Simulation summary

FeHgBr4 in No. 112 | r2SCAN+U+rVV10 | formation energy from the elements: -0.62 eV atom⁻¹
InHgSCl in No. 160 | r2SCAN+rVV10 | formation energy from the elements: -0.73 eV atom⁻¹
cubic Mg3As2 in No. 206 | DFT-r2SCAN | formation energy from the elements: -0.79 eV atom⁻¹; vs lab value: formation enthalpy = -421 kJ/mol (cubic)
GaTi6SbH2 in No. 123 | DFT-r2SCAN | formation energy from the elements: -0.48 eV atom⁻¹
Al9Nb2Ta in No. 69 | PET-MAD-S 1.6 (machine-learned potential) | formation energy from the elements: -0.44 eV atom⁻¹
Zn2NpO10P2 in No. 12 | DFT-r2SCAN | formation energy from the elements: -2.42 eV atom⁻¹
Bi2AgCu3O6 in No. 14 | DFT-HSE06 | formation energy from the elements: -0.61 eV atom⁻¹
AuLa6Si2 in No. 71 | DFT-r2SCAN | formation energy from the elements: -0.56 eV atom⁻¹
CIn4Cl6O in No. 160 | HSE06+D3(BJ) | formation energy from the elements: -0.84 eV atom⁻¹
Cd3PbTeSSe2 in No. 8 | PBEsol+D3(BJ) | formation energy from the elements: -0.40 eV atom⁻¹
Zn12Ni5Sr2 in No. 166 | DFT-r2SCAN | formation energy from the elements: -0.22 eV atom⁻¹
Pd4InCa3 in No. 229 | DFT-PBEsol | formation energy from the elements: -0.62 eV atom⁻¹
ZnGa3N4 in P-43m | MS2 (remark: doubtful: it includes the strain energy of another functional's geometry) | formation energy from the elements: -0.11 eV atom⁻¹
Hf4CN2 in No. 1 | PET-OMAD-S (machine-learned potential) | formation energy from the elements: -1.41 eV atom⁻¹
LiTl2RhCl6 in P-3m1 | r2SCAN+rVV10 | formation energy from the elements: -1.32 eV atom⁻¹
Au2K6SeS3 in No. 146 | r2SCAN+D3(BJ)-ATM (remark: doubtful: it includes the strain energy of another functional's geometry) | formation energy from the elements: -1.17 eV atom⁻¹